DFT results

crystal & space group & case & theory & remark & result \\
\hline
BaN2Zr & #129 & O at the N position, site 2c at 0.25 0.25 0.68 & r²SCAN with HSE06 band edges & - & transition level below conduction band (+1/0) 0.00 eV \\
AsHfPTi & #187 & - & r²SCAN & - & mean interband ε2 from 800 to 2500 nm 35 \\
Hf2Pd–ZnO (0001) interface & - & - & r²SCAN with HSE06 band edges & this method failed its lab check & electron barrier 0.14 eV; hole barrier 2.36 eV \\
CdGeO3 perovskite & Pnma & at 300 K & r²SCAN & - & frequency below which heat is carried (50%) 67 cm-1; frequency below which heat is carried (90%) 251 cm-1 \\
BaMg3O4 & #65 & - & DD-r²SCANH & - & theoretical smallest direct gap 5.059 eV \\
Rb3NaU2S6 & C2/m & - & r²SCAN+rVV10 & - & sizes of spin moments (with spin-orbit coupling, U) 1.80 μB; net spin moment (with spin-orbit coupling) 3.76 μB per formula unit \\
I4/mmm NbGa3 (101) grown on P4/mbm Nb3Si2 (111) & - & - & r²SCAN+rVV10 & - & work of separation 3.83 J/m²; shortest distance across 2.35 Å; contact potential 0.40 eV \\
F6OSr4 & #137 & - & r²SCAN & - & density 4.13 g/cm³; energy above competing phases 36 meV/atom; cohesive energy 5.37 eV/atom \\